First-principles data

ordered Mg0.5Zn0.5Se (space group Pna2_1), n-type carriers; r2SCAN+SOC; Seebeck coefficient (1e+18 cm⁻³ doping, 600 K): -367 μV K⁻¹; Seebeck coefficient (1e+19 cm⁻³ doping, 600 K): -181 μV K⁻¹; Seebeck coefficient (1e+20 cm⁻³ doping, 600 K): -56 μV K⁻¹
SbSBr (space group Pnma), electrons; HSE06+SOC; Seebeck coefficient (1e+18 cm⁻³ doping, 600 K): -626 μV K⁻¹; Seebeck coefficient (1e+19 cm⁻³ doping, 600 K): -428 μV K⁻¹; Seebeck coefficient (1e+20 cm⁻³ doping, 600 K): -231 μV K⁻¹; Seebeck coefficient (1e+21 cm⁻³ doping, 600 K): -53 μV K⁻¹